Simulation summary

formula	space group	functional	result
Co2Ag	I4/mcm	EAM (force field)	cell volume V (Z = 4) 173.5 Å³
Ta5IrSi2	I4/mcm	r2SCAN meta-GGA	conventional cell volume (Z = 4) 519.4 Å³
SrMgCuZn	R3m	BEEF-vdW	conventional cell volume (hexagonal axes) 300.3 Å³; number of formula units Z 3
Rh2Si2Se	P-1	r2SCAN+rVV10	unit cell volume 1049 Å³; number of formula units Z 12
CdSi2	R-3m	DFT-LDA	cell volume V (hexagonal axes, 18 atoms) 339.2 Å³
Ta3MnIn2	P4mm	r2SCAN meta-GGA	cell volume V (Z = 1) 111.5 Å³
Cs2Li2PuO4	C2/m	r2SCAN meta-GGA	unit-cell volume 297.0 Å³; number of formula units Z 2; volume per atom 16.50 Å³
Ba3Sn3Bi4	Pm	r2SCAN meta-GGA	unit cell volume (10 atoms) 399.1 Å³
Sr7Ca3	P-1	r2SCAN+D3(BJ)	cell volume V 511.6 Å³; number of formula units Z 1
TiSi3C4	R3m	GFN1-xTB (tight binding)	cell volume V (hexagonal axes, 24 atoms) 270.8 Å³
Y2BiSbO7	Imma	GGA-PBE	cell volume V 622.3 Å³; number of atoms in the cell 44
Pd2PtSn4	C2/m	r2SCAN meta-GGA	volume of the unit cell (Z = 2) 297.9 Å³
Li3YI6	P31m	r2SCAN+rVV10	cell volume 362.5 Å³; number of formula units Z 1
Ni2CuSn	Fm-3m	r2SCAN meta-GGA	unit cell volume (Z = 4) 207.1 Å³; volume per atom 12.94 Å³
Cs2NaSb	F-43m	r2SCAN+rVV10	conventional cell volume (Z = 4) 636.5 Å³
Mn5Si3-type Y5Si3	-	HSEsol	unit-cell volume 384.5 Å³; number of formula units Z 2